{"compound": "In6AuPt2Pd3", "space_group": "Immm, No. 71", "method": "PBEsol", "remark": "doubtful", "mixing energy relative to PdPtIn2 and PdAuIn2 in the Fm-3m structure [meV/atom]": -1.277}